We ran r2SCAN meta-GGA on BiCd2O2(AsO4) (#36) and found that its mean net atomic charge of Bi from Bader analysis is 1.92 e, its mean net atomic charge of Cd from Bader analysis is 1.37 e, its mean net atomic charge of As from Bader analysis is 2.76 e and its mean net atomic charge of O from Bader analysis is -1.24 e.

We ran r2SCAN meta-GGA on FeNi (C2/m) and found that its mean net atomic charge of Fe from Bader analysis is 0.28 e and its mean net atomic charge of Ni from Bader analysis is -0.28 e.

We ran r2SCAN+rVV10 on C9H11N3S2 (P-1) and found that its mean net atomic charge of C from Bader analysis is 0.17 e, its mean net atomic charge of H from Bader analysis is 0.10 e, its mean net atomic charge of N from Bader analysis is -0.98 e and its mean net atomic charge of S from Bader analysis is 0.13 e.

When CoAlPaO6 (#149) is calculated with r2SCAN+U, the mean net atomic charge of Co from Bader analysis is 1.72 e, the mean net atomic charge of Al from Bader analysis is 2.59 e, the mean net atomic charge of Pa from Bader analysis is 3.09 e and the mean net atomic charge of O from Bader analysis is -1.23 e.

We ran r2SCAN+rVV10 on Cs2Sb (Pnma) and found that its mean net atomic charge of Cs from Bader analysis is 0.65 e and its mean net atomic charge of Sb from Bader analysis is -1.30 e.

We ran r2SCAN meta-GGA on Sr3Ga3Ge2SbO14 (#150) and found that its mean net atomic charge of Sr from Bader analysis is 1.68 e, its mean net atomic charge of Ga from Bader analysis is 1.97 e, its mean net atomic charge of Ge from Bader analysis is 2.41 e, its mean net atomic charge of Sb from Bader analysis is 3.08 e and its mean net atomic charge of O from Bader analysis is -1.35 e.

We ran r2SCAN+rVV10 on C15H14O2 (P-1) and found that its mean net atomic charge of C from Bader analysis is 0.08 e, its mean net atomic charge of H from Bader analysis is 0.09 e and its mean net atomic charge of O from Bader analysis is -1.20 e.

When Li2AgBi (#216) is calculated with r2SCAN meta-GGA, the mean net atomic charge of Li from Bader analysis is 0.88 e, the mean net atomic charge of Ag from Bader analysis is -0.55 e and the mean net atomic charge of Bi from Bader analysis is -1.20 e.